Calculated properties

Y2SiCl2 (P-3m1) / r2SCAN+rVV10 shifted to the HSE06 gap / calculated onset–gap separation (E_onset − E_gap) 0.53 eV / energy at which direct absorption first reaches 10 per micrometre 0.87 eV / theoretical maximum power conversion efficiency of a 0.5 μm thick solar cell from direct absorption 3.1 %
AuIn (P63/mmc) / WC / heat of formation -0.1 eV/atom [experiment: AuIn (phase not stated): formation enthalpy -10.8 kcal/mol (298.15 K)]
Mg4PdCu (I422) / DFT (r2SCAN) / maximum ρλ over the transport axes 11.4 ×10⁻¹⁶ Ω m²
K2Zn3SnP4 (Cm) / DFT (r2SCAN) / CBM effective mass 0.18 m_e
Sn(110) deposited on NaScO2(0001) / r2SCAN+rVV10 (remark: this method failed a lab check: work of separation) / work of separation 0.377 J m⁻²
barium titanate (BaTiO3) (Amm2) / hybrid DFT (HSE06) / calculated energy gap 3.9 eV [experiment: BaTiO3 (P4mm): band gap 3.3 eV (n-type)]
YN(100) deposited on c-BN(110) / r2SCAN+rVV10 / work of separation 1.26 J m⁻² / minimum distance across the interface d_min 1.44 Å / potential step due to the interface dipole -2.49 eV
Ba2Ir2Ge2B (C2/m) / DFT (r2SCAN) / principal component of the electric field gradient at the barium site 6.57 ×10²¹ V/m² / Ba-site field-gradient asymmetry parameter 0.57 / size of the Ba NMR quadrupolar coupling C_Q 37.5 MHz / highest zero-field quadrupole resonance frequency of the Ba nuclei 19.7 MHz / principal component of the electric field gradient at the germanium site 8.97 ×10²¹ V/m² / Ge-site field-gradient asymmetry parameter 0.29